Calculated properties

| Formula | Symmetry | Method | Result |
|---|---|---|---|
| calcium yttrium telluride CaY5Te6 | C2/m | r2SCAN+rVV10 | mean Bader basin volume (Ca) 14.1 Å³; mean Bader basin volume (Y) 17.4 Å³; mean Bader basin volume (Te) 41.6 Å³ |
| Ca2Ir5B4 | Fmmm | r²SCAN | mean Bader basin volume (Ca) 12.5 Å³; mean Bader basin volume (Ir) 19.0 Å³; mean Bader basin volume (B) 8.0 Å³ |
| intermetallic Er5Pt3 | P63/mcm | r²SCAN | mean Bader basin volume (Er) 17.7 Å³; mean Bader basin volume (Pt) 30.8 Å³ |
| intermetallic CaMg5In6 | Immm | r²SCAN | mean Bader basin volume (Ca) 14.6 Å³; mean Bader basin volume (Mg) 8.8 Å³; mean Bader basin volume (In) 37.4 Å³ |
| Rb4OI2 | I4/mmm | r2SCAN+rVV10 | mean Bader basin volume (Rb) 29.4 Å³; mean Bader basin volume (O) 20.4 Å³; mean Bader basin volume (I) 62.5 Å³ |
| MoCoZn | I4mm | r²SCAN | mean Bader basin volume (Mo) 14.9 Å³; mean Bader basin volume (Co) 12.1 Å³; mean Bader basin volume (Zn) 12.7 Å³ |
| sodium lithium hafnium fluoride NaLiHfF6 | P-31c | r²SCAN | mean Bader basin volume (Na) 8.4 Å³; mean Bader basin volume (Li) 2.9 Å³; mean Bader basin volume (Hf) 9.8 Å³; mean Bader basin volume (F) 16.1 Å³ |
| calcium iridium antimonide CaIrSb | Pnma | r²SCAN | mean Bader basin volume (Ca) 13.3 Å³; mean Bader basin volume (Ir) 27.5 Å³; mean Bader basin volume (Sb) 24.0 Å³ |
| potassium uranium bromide K2UBr5 | Pnma | r2SCAN+U | mean Bader basin volume (K) 21.9 Å³; mean Bader basin volume (U) 22.7 Å³; mean Bader basin volume (Br) 39.4 Å³ |
| antiperovskite Li3HTe | - | r²SCAN | mean Bader basin volume (Li) 3.8 Å³; mean Bader basin volume (H) 14.4 Å³; mean Bader basin volume (Te) 48.2 Å³ |
| Cs2(O2)Br | C2/m | r2SCAN+rVV10 | mean Bader basin volume (Cs) 38.2 Å³; mean Bader basin volume (Br) 46.4 Å³; mean Bader basin volume (O) 16.8 Å³ |
| CsTmSiS4 | P212121 | r2SCAN+rVV10 | mean Bader basin volume (Cs) 37.9 Å³; mean Bader basin volume (Tm) 14.6 Å³; mean Bader basin volume (Si) 5.3 Å³; mean Bader basin volume (S) 30.9 Å³ |
| intermetallic ScMgAu2 | Fm-3m | r²SCAN | mean Bader basin volume (Sc) 10.7 Å³; mean Bader basin volume (Mg) 5.9 Å³; mean Bader basin volume (Au) 28.5 Å³ |
| Ti4GaCN2 | P63/mmc | r²SCAN | mean Bader basin volume (Ti) 8.7 Å³; mean Bader basin volume (Ga) 21.0 Å³; mean Bader basin volume (C) 12.2 Å³; mean Bader basin volume (N) 11.4 Å³ |
| uranium palladium germanide UPd2Ge2 | I4/mmm | r²SCAN | mean Bader basin volume (U) 21.9 Å³; mean Bader basin volume (Pd) 18.2 Å³; mean Bader basin volume (Ge) 17.1 Å³ |
| ScFe2B2 | I4/mmm | r²SCAN | mean Bader basin volume (Sc) 9.3 Å³; mean Bader basin volume (Fe) 10.9 Å³; mean Bader basin volume (B) 10.4 Å³ |
| intermetallic SrPdAuGa2 | P4/nmm | r²SCAN | mean Bader basin volume (Sr) 18.7 Å³; mean Bader basin volume (Pd) 22.4 Å³; mean Bader basin volume (Au) 28.5 Å³; mean Bader basin volume (Ga) 16.9 Å³ |
| indium tin sulfide In10SnS14 | Pm | r²SCAN | mean Bader basin volume (In) 17.6 Å³; mean Bader basin volume (Sn) 24.9 Å³; mean Bader basin volume (S) 27.9 Å³ |
| intermetallic SrLaMg10 | Pmmm | r²SCAN | mean Bader basin volume (Sr) 24.3 Å³; mean Bader basin volume (La) 31.5 Å³; mean Bader basin volume (Mg) 24.8 Å³ |
| thallium magnesium tin sulfide Tl2MgSnS4 | I-42m | r2SCAN+rVV10 | mean Bader basin volume (Tl) 26.6 Å³; mean Bader basin volume (Mg) 6.5 Å³; mean Bader basin volume (Sn) 17.5 Å³; mean Bader basin volume (S) 30.5 Å³ |
| intermetallic ZrIrCu2 | I4/mmm | r²SCAN | mean Bader basin volume (Zr) 12.1 Å³; mean Bader basin volume (Ir) 20.4 Å³; mean Bader basin volume (Cu) 12.8 Å³ |
| Rb2HfAs2S6 | P-3 | r2SCAN+rVV10 | mean Bader basin volume (Rb) 27.4 Å³; mean Bader basin volume (Hf) 12.4 Å³; mean Bader basin volume (As) 19.7 Å³; mean Bader basin volume (S) 30.6 Å³ |
| zirconium nitride Zr6N | P-31m | r²SCAN | mean Bader basin volume (Zr) 22.2 Å³; mean Bader basin volume (N) 11.9 Å³ |
| Ba3SbO6 | P21/c | r²SCAN | mean Bader basin volume (Ba) 24.1 Å³; mean Bader basin volume (Sb) 9.0 Å³; mean Bader basin volume (O) 15.7 Å³ |